Hf3ZrPd8 [Immm] by r2SCAN meta-GGA → E$_f$ -0.82 eV per atom
hexagonal lanthana, N$_\text{O}$–Ge$_\text{La}$ pair by r2SCAN meta-GGA (remark: the host may rearrange around Ge_La–N_O(-2)) → metastable ε(1−/2−) − E$_v$ 2.43 eV, metastable ε(2−/3−) − E$_v$ 4.08 eV
C$_2$As$_2$F$_{12}$N$_2$Te$_4$ [P2$_1$/c, monoclinic] by DFT-LDA → calculated direct band gap 1.539 eV
Na$_4$Ba$_2$Pb$_2$Te$_3$ [R-3m, rhombohedral] by optB86b-vdW → density 5.01 g/cm³, E$_{hull}$ (compound itself excluded from the hull) 18 meV per atom, DOS at E$_F$ 0.06 per eV per atom
SnSbS2Cl [P21/m] by r2SCAN+rVV10 → E$_f$ -0.57 eV per atom
ScIn(AsO$_4$)$_2$ [I-4m2, tetragonal] by r2SCAN meta-GGA → Kurtz–Perry effective second-harmonic generation coefficient d$_{KP}$ 1.01 pm/V, maximum SHG coefficient d for parallel pump and harmonic polarizations 1.37 pm/V, Miller's delta 0.048 pm/V
W$_2$IrNi [Pmm2, orthorhombic] by HSE06 hybrid DFT → near-Fermi-level density of states (DOS, window half-width ≈ 0.2 eV) 0.471 states/eV per atom, mean Fermi velocity ⟨v$_F$⟩ 5.579 10⁵ m/s
Hf$_2$AgIn [P4/mmm, tetragonal] by HSE06 hybrid DFT → lowest ω$_{opt}$(Γ) (< 0 if imaginary) 77.96 cm-1
AgAsSe3 [P21/c] by r2SCAN+rVV10 → E$_f$ -0.10 eV per atom
Mo$_4$Co$_4$Si$_7$ [I4/mmm, tetragonal], spin-paired calculation by r2SCAN meta-GGA → density 7.39 g/cm³, energy of cohesion 5.37 eV per atom, DOS at E$_F$ 0.494 per eV per atom
WMoCr [Amm2, orthorhombic] by r2SCAN meta-GGA → mean Bader charge on tungsten atoms -0.22 e, mean Bader charge on molybdenum atoms -0.05 e, mean Bader charge on chromium atoms 0.27 e
Rb$_2$AuCl [Cmcm, orthorhombic] by HSE06 hybrid DFT → calculated minimum direct band gap 0.66 eV, calculated E$_g$ (with SOC) 0.69 eV, calculated minimum vertical band gap in the presence of SOC 0.69 eV
LaTaIr [P4/nmm, tetragonal] by r2SCAN meta-GGA → lightness (L*) 74, CIELAB a* -1, CIE b* 3, C* value in CIELAB color space 3
CdBeTe2 [Pna21], Tl on Cd's site by r2SCAN+rVV10, against HSE06's band edges → acceptor transition level relative to the valence band maximum 1.36 eV, energy separation between the deepest defect level and the nearest band edge 1.36 eV
BaSrPd$_2$As$_4$ [Amm2, orthorhombic] by r2SCAN meta-GGA → mean Bader charge on barium atoms 1.30 e, mean Bader charge on strontium atoms 1.45 e, mean Bader charge on palladium atoms -0.36 e, mean Bader charge on arsenic atoms -0.51 e
SrZnNpO$_5$ [C2/c, monoclinic] by r2SCAN meta-GGA → energy above the hull (EAH) 53 meV per atom, energy of cohesion 5.54 eV per atom, density 6.40 g/cm³, formation energy E$_f$ calculated with spin–orbit coupling (SOC) -2.850 eV per atom
Fe$_3$Ga$_2$Sn [P-6m2, hexagonal] by r2SCAN meta-GGA → E$_f$ -0.07 eV per atom
C10H14CuO4 [P21/c] by r2SCAN+rVV10 → effective density of states in the valence band at 300 K 9.5e+20 cm^-3, energy separation to the next valence band of the same spin 0.00 eV, energy offset to the valence-band maximum of the other spin channel 0.23 eV
C2/m Gd3BiO3(100) on Fd-3m Ge(110), fit 3 by r2SCAN+rVV10 with HSE06 band edges (remark: 4f levels left out) → VBM of Gd$_3$BiO$_3$ relative to Ge 0.895 eV, CBM of Gd$_3$BiO$_3$ relative to Ge 0.845 eV
LaBiO3 [R-3] by r2SCAN meta-GGA → elastic constant C$_{11}$ 127 GPa, elastic constant C$_{12}$ 81.9 GPa, elastic constant C$_{13}$ 20.7 GPa, elastic constant C$_{33}$ 56.8 GPa, elastic constant C$_{44}$ 30.1 GPa, elastic constant C$_{14}$ -10.4 GPa
LaNi$_4$P$_{12}$ [Im-3, cubic] by r2SCAN meta-GGA → ħω_p 3.30 eV, rms electron group velocity at E$_F$ 3.26 ×10⁵ m/s, resistivity–mean free path product (ρλ) 15.9 ×10⁻¹⁶ Ω m²
Sn$_3$SiO$_8$ [Immm, orthorhombic] by DFT (PBEsol) → lowest ω$_{opt}$(Γ) (< 0 if imaginary) 98.49 cm-1, one-third of the trace of the high-frequency dielectric tensor 4.428, orientation-averaged phonon thermal conductivity at 300 K 16.34 W/m-K, mean κ$_{lat}$ of the monoisotopic crystal at T = 300 K 16.80 W/m-K, polarization-averaged long-wavelength refractive index 2.104
NaScAs$_2$O$_7$ [C2, monoclinic] by HSE06 hybrid DFT → calculated band gap 5.86 eV
CoNiPt$_2$ [P-6m2, hexagonal] by DFT (PBEsol) → near-Fermi-level density of states (DOS, window half-width ≈ 0.2 eV) 1.264 states/eV per atom, spin polarization around the Fermi energy -68.97 %, maximum local spin moment 1.948 Bohr magnetons